{"formula": "Sc₂Bi", "sg": "P4/nmm", "xc": "DFT-r2SCAN", "magnetic moment per atom [μB/atom]": 0.2}
{"formula": "CsCeBr4", "sg": "Cmcm", "xc": "r2SCAN+U shifted to the HSE06 gap", "direct absorption onset at α = 1 μm⁻¹ [eV]": 5.88, "computed excess of the optical onset over the energy gap [eV]": 1.18, "direct absorption onset at α = 10 μm⁻¹ [eV]": 6.78, "optical absorption coefficient for vertical transitions at a wavelength of 589 nm [per μm]": 0.00, "ideal PCE at 0.5 μm absorber thickness (direct transitions only) [%]": 0.0}
{"formula": "Ti₂VGa", "sg": "Ama2", "xc": "DFT-r2SCAN", "number of 4p electrons per gallium atom in filled states": 2.8, "barycentre of the filled part of the Ga 4p band referenced to the Fermi energy [eV]": -2.64}
{"formula": "CoNiSn₄", "sg": "R-3m", "xc": "DFT-PBEsol", "wavenumber of the lowest-lying optical phonon at the Brillouin zone centre (negative if imaginary) [cm⁻¹]": 78.58}
{"formula": "BiCuS₃", "sg": "Pnma", "xc": "DFT-r2SCAN", "electronic band gap at the r2SCAN level without SOC [eV]": 0.45}
{"formula": "HgCd₂In₂Br₆", "sg": "P2/m", "xc": "r2SCAN+rVV10", "volume-normalised absorption cross-section of a small spherical particle in water over 400–700 nm [μm²/μm³]": 7.5, "volume-normalised absorption cross-section of a small spherical particle in water over 700–1350 nm [μm²/μm³]": 12}
{"formula": "LaCu₅Al₇", "sg": "Imm2", "xc": "DFT-r2SCAN", "remark": "metallic, and in good metals electrons carry most of the heat", "K/μ": 1.44, "longitudinal sound velocity v_L [km s⁻¹]": 6.31, "transverse speed of sound [km s⁻¹]": 3.79, "mean sound velocity v_m [km s⁻¹]": 4.19, "Θ_D [K]": 504, "κ_min [W/m·K]": 1.3}
{"formula": "LuCoIrGe₂", "sg": "I-4m2", "case": "+1.5% biaxial strain parallel to (001), zero out-of-plane strain", "xc": "DFT-PBEsol", "computed electronic band gap [eV]": 0.0}